Simulation summary

1. a-Si34C66 (density 2.610 g/cm³): r2SCAN+rVV10 (remark: a learned potential made the glass; this method failed its lab check; its conductivities tend to be low) Allen-Feldman thermal conductivity at 600 K 1.36 W/(m K)
2. amorphous In38Ga33Zn29 oxide: r2SCAN+rVV10 (remark: a learned potential made the glass; this method failed its lab check; its conductivities tend to be low) Allen-Feldman thermal conductivity at 100 K 0.461 W/(m K), Allen-Feldman thermal conductivity at 150 K 0.601 W/(m K), Allen-Feldman thermal conductivity at 200 K 0.694 W/(m K), Allen-Feldman thermal conductivity at 250 K 0.757 W/(m K), Allen-Feldman thermal conductivity at 400 K 0.853 W/(m K), Allen-Feldman thermal conductivity at 500 K 0.882 W/(m K)
3. amorphous 61.4SiO2-16.9CaO-15.9TiO2-5.8Al2O3 (mol%): r2SCAN+rVV10 (remark: a learned potential made the glass; this method failed its lab check; its conductivities tend to be low) Allen-Feldman thermal conductivity at 600 K 1.05 W/(m K)
4. amorphous 52.7Ta2O5-47.3SiO2 (mol%): r2SCAN+rVV10 (remark: a learned potential made the glass; this method failed its lab check; its conductivities tend to be low) Allen-Feldman thermal conductivity at 600 K 0.776 W/(m K)
5. amorphous Ta87Zr13 oxide: r2SCAN+rVV10 (remark: a learned potential made the glass; this method failed its lab check; its conductivities tend to be low) Allen-Feldman thermal conductivity at 100 K 0.363 W/(m K), Allen-Feldman thermal conductivity at 150 K 0.487 W/(m K), Allen-Feldman thermal conductivity at 200 K 0.577 W/(m K), Allen-Feldman thermal conductivity at 250 K 0.643 W/(m K), Allen-Feldman thermal conductivity at 400 K 0.759 W/(m K), Allen-Feldman thermal conductivity at 500 K 0.799 W/(m K)
6. amorphous 74HfO2·26SiO2: r2SCAN+rVV10 (remark: a learned potential made the glass; this method failed its lab check; its conductivities tend to be low) Allen-Feldman thermal conductivity at 100 K 0.339 W/(m K), Allen-Feldman thermal conductivity at 150 K 0.462 W/(m K), Allen-Feldman thermal conductivity at 200 K 0.556 W/(m K), Allen-Feldman thermal conductivity at 250 K 0.626 W/(m K), Allen-Feldman thermal conductivity at 400 K 0.744 W/(m K), Allen-Feldman thermal conductivity at 500 K 0.783 W/(m K)
7. amorphous Si70Al13Zr9Y8 oxynitride with 38% N: r2SCAN+rVV10 (remark: a learned potential made the glass; this method failed its lab check; its conductivities tend to be low) Allen-Feldman thermal conductivity at 600 K 1.23 W/(m K)
8. a-Si8B23C43H26 (density 2.093 g/cm³): r2SCAN+rVV10 (remark: a learned potential made the glass; this method failed its lab check; its conductivities tend to be low) Allen-Feldman thermal conductivity at 600 K 1.34 W/(m K)